formula	space group	functional	permittivity at 633 nm (ε1)	permittivity at 633 nm (ε2)
BaCaPt2Sn2	P-3m1	DFT-r2SCAN	3.1	7.8
Sc4GaSiC2	P-6m2	DFT-r2SCAN	-2.4	15
Y2Ni3PtAs4	P-4m2	DFT-r2SCAN	0.64	17
CuAu6Ge	I4/mmm	DFT-r2SCAN	-12	13